Crystal	Space group	Method	Remark	Result
ScRhIrIn	F-43m	r2SCAN	-	energy above the hull (EAH) 0.0 meV/atom; cohesive energy 5.58 eV per atom; total DOS at the Fermi energy 0.21 per eV per atom; band-structure Sommerfeld coefficient γ_band 1.92 mJ/(mol K²); mass density 11.49 g/cm3; E_form (SOC) -0.823 eV per atom
tantalum nickel sulfide TaNiS3	P21/m	r²SCAN+rVV10	-	energy above the hull (EAH) 105 meV/atom; cohesive energy 5.36 eV per atom; total DOS at the Fermi energy 0.43 per eV per atom; band-structure Sommerfeld coefficient γ_band 5.10 mJ/(mol K²); mass density 5.90 g/cm3; E_form (SOC) -0.856 eV per atom
Co3Ir intermetallic	P-6m2	r2SCAN	-	energy above the hull (EAH) 63 meV/atom; cohesive energy 5.26 eV per atom; total DOS at the Fermi energy 0.82 per eV per atom; band-structure Sommerfeld coefficient γ_band 7.76 mJ/(mol K²); mass density 12.84 g/cm3; E_form (SOC) 0.057 eV per atom
La2Mg2In intermetallic	C2/m	r2SCAN	-	energy above the hull (EAH) 78 meV/atom; cohesive energy 3.04 eV per atom; total DOS at the Fermi energy 0.77 per eV per atom; band-structure Sommerfeld coefficient γ_band 9.10 mJ/(mol K²); mass density 5.10 g/cm3
Pd7Ag3 intermetallic	C2/m	r2SCAN	-	energy above the hull (EAH) 13 meV/atom; cohesive energy 3.76 eV per atom; total DOS at the Fermi energy 0.91 per eV per atom; band-structure Sommerfeld coefficient γ_band 21.6 mJ/(mol K²); mass density 11.41 g/cm3
NiPd3 intermetallic	Pnnm	r2SCAN	-	energy above the hull (EAH) 33 meV/atom; cohesive energy 4.23 eV per atom; total DOS at the Fermi energy 0.72 per eV per atom; band-structure Sommerfeld coefficient γ_band 6.84 mJ/(mol K²); mass density 11.09 g/cm3
TmNiSn	Pnma	r²SCAN+DMFT at 600 K with a fixed double counting	4f levels left out	DMFT magnetic-ion character of the band-edge states (lesser of the two edge values, 0 if there is no gap or a broad band defines it) 0.00 %; electronic heat capacity coefficient by DMFT 4.14 mJ/(mol K²)
LaAu2Si2	I4/mmm	r2SCAN	-	heat capacity Cv at 50 K 52.0 J/(mol K); heat capacity Cv at 100 K 83.5 J/(mol K); heat capacity Cv at 200 K 109.0 J/(mol K); heat capacity Cv at 298 K 117.0 J/(mol K); heat capacity Cv at 600 K 122.5 J/(mol K); heat capacity Cv at 1000 K 124.0 J/(mol K)